Within r²SCAN+rVV10, tin disulfide (R-3m) is found to have an ionisation energy I of the free-standing layer of 7.11 eV, a depth of the monolayer conduction band minimum below the vacuum level of 5.16 eV, an out-of-plane distance between a layer's outermost nuclei of 2.93 Å, a layer strain upon isolation from the bulk of 0.0 %, a bulk interlayer spacing of 6.69 Å and a closest atomic contact between neighboring layers of 3.75 Å.